Task: estimate the r2SCAN result for Ca4PuS5 [I4/mmm].
Answer: E_form -2.38 eV/atom

Q: What does r2SCAN give for Be3Ga8GeSi2B2As16 [P-4]?
A: The E_form is -0.30 eV/atom.

Q: What does MACE-MPA-0 (machine-learned potential) give for MgErIr4 [F-43m]?
A: The E_form is -0.54 eV/atom.

Task: estimate the r2SCAN result for ZnBeF4 [I-4].
Answer: E_form -2.95 eV/atom

Task: estimate the LDA result for Pb3Zr2SnO9 [P3m1] (remark: doubtful: it includes the strain energy of another functional's geometry).
Answer: E_form -2.51 eV/atom

Q: What does rev-vdW-DF2 give for Li2MgHgF6 [R3]?
A: The E_form is -2.68 eV/atom.

Q: What does r2SCAN+rVV10 give for RbInO2 [R-3m]?
A: The E_form is -1.81 eV/atom.

Task: estimate the r2SCAN result for FeCoZn [I4mm].
Answer: E_form -0.04 eV/atom

Task: estimate the r2SCAN result for Ga3AlO6 [P21/m].
Answer: E_form -2.38 eV/atom

Task: estimate the r2SCAN result for TiCoPdAl [F-43m].
Answer: E_form -0.66 eV/atom

Task: estimate the LDA result for MgCdIn4O8 [F-43m].
Answer: E_form -1.85 eV/atom

Q: What does LAK give for Zr2IrRh3 [R-3m] (remark: doubtful: it includes the strain energy of another functional's geometry)?
A: The E_form is -0.64 eV/atom.

Task: estimate the r2SCAN result for Ba3Zn2In2Ge4 [P-3m1].
Answer: E_form -0.53 eV/atom

Q: What does r2SCAN give for K2UPuO6 [Fm-3m]?
A: The E_form is -3.03 eV/atom.

Task: estimate the r2SCAN+rVV10 result for TaRu2In [Fm-3m] (remark: doubtful: it includes the strain energy of another functional's geometry).
Answer: E_form -0.44 eV/atom

Task: estimate the BLYP result for LaAuCu2 [R3m].
Answer: E_form -0.42 eV/atom